Formula & Space group & Case & Theory & Remark & Result \\
\hline
BaDy2PdO5 (barium dysprosium palladium oxide) & No. 127 & - & r²SCAN & - & mean electron effective mass 3.30 electron masses \\
intermetallic Cr3FeIr12 & No. 123 & - & r²SCAN & - & elastic constant (C11) 505 GPa; elastic constant (C12) 215 GPa; elastic constant (C13) 209 GPa; elastic constant (C33) 504 GPa; elastic constant (C44) 246 GPa; elastic constant (C66) 255 GPa \\
Ta3Cr2MoCo3Pt3 & P-1 & - & GGA-PBEsol & - & energy of mixing from TaMoCoPt and TaCrCoPt in the Pmmm structure 7.311 meV/atom; Poisson's ratio (Hill average) 0.279; longitudinal speed of sound in a polycrystal 5.321 km/s; transverse speed of sound in a polycrystal 2.944 km/s; elastic Debye temperature 408.4 K \\
Mg3SeS2 & No. 71 & (010) surface plane, terminated by Mg3SeS2 over Mg3SeS2, from the bulk band edges & r²SCAN & - & surface ionization energy 5.31 eV \\
CsK2PdF6 (cesium potassium palladium fluoride) & No. 14 & - & r²SCAN & - & nearest neighbours (Pd–F) 1.95 Å; nearest neighbours (K–F) 2.55 Å; nearest neighbours (Cs–F) 2.81 Å \\
C24H20AsI & No. 82 & - & r2SCAN+rVV10 shifted to the HSE06 gap & - & refractive index at 589 nm (across c) 1.98; refractive index at 589 nm (along c) 1.88 \\
intermetallic Ti2CrAu & No. 123 & - & r2SCAN + spin-orbit coupling & - & orbital moments (spins along c, Cr) -0.010 μB; orbital moments (spins along c, Au) 0.002 μB; orbital moments (spins along a, Ti) -0.001 μB \\
TiAg3S4 & P-43m & - & MACE-MPA-0 (machine-learned potential) & - & longitudinal speed of sound in a polycrystal 2.828 km/s; transverse speed of sound in a polycrystal 1.557 km/s; elastic Debye temperature 169.8 K \\
intermetallic LaAuPdIn & No. 160 & - & HSE & doubtful: it includes the strain energy of another functional's geometry & formation energy -0.84 eV per atom \\
InGa5As6 (indium gallium arsenide) & No. 157 & uniaxially strained by +1.5% along [11-20] & r²SCAN & - & lowest optical phonon at the zone centre (negative if imaginary) 56.14 cm⁻¹ \\
Ba2PdPt3Sb4 (barium palladium platinum antimonide) & No. 115 & - & r²SCAN & - & mean Bader basin volume (Ba) 25.4 Å³; mean Bader basin volume (Pd) 21.5 Å³; mean Bader basin volume (Pt) 25.5 Å³; mean Bader basin volume (Sb) 23.7 Å³ \\
KNa2P3O6N3H3·2H2O & No. 2 & - & r²SCAN & - & electrons per atom (filled shells, N 2p) 4.4; band centre from the valence band top (filled shells, N 2p) -4.07 eV; electrons per atom (filled shells, H 1s) 0.4; band centre from the valence band top (filled shells, H 1s) -6.73 eV \\